Simulation summary

optPBE-vdW run on ordered CdS0.25Te0.375Se0.375 (No. 1) finished: cell volume (16 atoms) = 502.5 Å³
r²SCAN+D3 run on ScPd (Pm-3m) finished: cell volume (2 atoms) = 35.06 Å³
DFT-r2SCAN run on WNbCrN3 (No. 156) (remark: not the ground state; doubtful) finished: cell volume = 58.60 Å³, number of atoms in the cell = 6, volume per atom = 9.766 Å³
DFT-r2SCAN run on AlInCdTe4 (No. 82) finished: cell volume = 490.2 Å³, number of formula units Z = 2, volume per atom = 35.02 Å³
rVV10 run on C5H6N2O4 (No. 2) finished: cell volume (Z = 2) = 316.9 Å³
DFT-r2SCAN run on Ti10FeSb5 (I422) finished: cell volume = 573.4 Å³, number of formula units Z = 2, volume per atom = 17.92 Å³
r²SCAN0 run on Sr2Ge3O8 (C2/m) finished: cell volume (Z = 2) = 321.4 Å³
r²SCAN+D3(BJ)-ATM run on Ga4Cu2YCa (No. 38) finished: cell volume = 279.6 Å³, number of atoms in the cell = 16, volume per atom = 17.48 Å³
DFT-HSE06 run on Tl2CdGeTe4 (I-42m) finished: cell volume (Z = 2) = 526.7 Å³
DFT-r2SCAN run on Ti4HfN6 (No. 63) finished: cell volume = 441.8 Å³, number of formula units Z = 4
SCAN+rVV10 run on LuHfGe4 (Pm) (remark: doubtful: the cell isn't fully relaxed) finished: cell volume (6 atoms) = 108.7 Å³
DFT-r2SCAN run on BaMg10Ag2 (Fmmm) finished: cell volume = 1238 Å³, number of formula units Z = 4, volume per atom = 23.81 Å³
DFT-PBEsol run on AlTiBi2O6 (No. 123) finished: cell volume = 113.8 Å³, number of atoms in the cell = 10
r²SCAN+U run on ScFe15O24 (No. 148) finished: cell volume (hexagonal axes, Z = 3) = 1266 Å³
DFT-r2SCAN run on Pt3PdS4 (No. 65) finished: cell volume = 299.5 Å³, number of formula units Z = 2
SevenNet-l3i5 (machine-learned potential) run on AlI3O9 (No. 173) finished: cell volume = 385.0 Å³, number of atoms in the cell = 26